Calculated properties

| formula | space group | theory | result |
|---|---|---|---|
| rhombohedral Ca$_3$Ni$_7$Pt$_2$ | R-3m | r2SCAN | electrons per atom (filled shells, Ni 3d) 8.9; band centre from the Fermi level (filled shells, Ni 3d) -1.69 eV; electrons per atom (filled shells, Pt 5d) 9.2; band centre from the Fermi level (filled shells, Pt 5d) -3.31 eV |
| monoclinic ZnVO(SeO$_3$)$_2$ | P2$_1$/c | r²SCAN+U | electrons per atom (filled shells, Zn 3d) 9.9; band centre from the valence band top (filled shells, Zn 3d) -5.39 eV; electrons per atom (filled shells, V 3d) 3.0; band centre from the valence band top (filled shells, V 3d) -3.18 eV; electrons per atom (filled shells, Se 4p) 2.0; band centre from the valence band top (filled shells, Se 4p) -5.89 eV |
| rhombohedral BaSr$_3$Pd$_8$ | R3m | r2SCAN | electrons per atom (filled shells, Ba 5p) 5.9; band centre from the Fermi level (filled shells, Ba 5p) -13.83 eV; electrons per atom (filled shells, Pd 4d) 9.5; band centre from the Fermi level (filled shells, Pd 4d) -2.71 eV |
| cubic Cd$_4$Be$_3$Si$_3$O$_{12}$Te | P-43n | r2SCAN | electrons per atom (filled shells, Te 5s) 1.8; band centre from the valence band top (filled shells, Te 5s) -9.62 eV; electrons per atom (filled shells, Te 5p) 5.0; band centre from the valence band top (filled shells, Te 5p) -0.52 eV |
| orthorhombic Sr$_2$IrO$_5$ | Pnma | r2SCAN | electrons per atom (filled shells, Ir 5d) 6.0; band centre from the valence band top (filled shells, Ir 5d) -5.19 eV; electrons per atom (filled shells, O 2p) 5.0; band centre from the valence band top (filled shells, O 2p) -2.85 eV |
| Sc2GaGe | Amm2 | r2SCAN | electrons per atom (filled shells, Ge 4s) 1.3; band centre from the Fermi level (filled shells, Ge 4s) -8.79 eV; electrons per atom (filled shells, Ge 4p) 3.2; band centre from the Fermi level (filled shells, Ge 4p) -2.79 eV |
| rhombohedral Rb$_3$Ac$_3$PuS$_8$ | R-3m | r²SCAN+rVV10 | electrons per atom (filled shells, Pu 5f) 5.0; band centre from the valence band top (filled shells, Pu 5f) -1.16 eV; electrons per atom (filled shells, S 3p) 4.7; band centre from the valence band top (filled shells, S 3p) -1.44 eV |
| Ti5Nb5As6 | Amm2 | r2SCAN | electrons per atom (filled shells, As 4p) 3.7; band centre from the Fermi level (filled shells, As 4p) -4.68 eV |